Calculated properties

formula & space group & method & unit cell volume (8 atoms) [Å³] \\
\hline
BeHg$_3$S$_4$ & P$\bar{4}$3m, No. 215 & PBEsol & 175.5 \\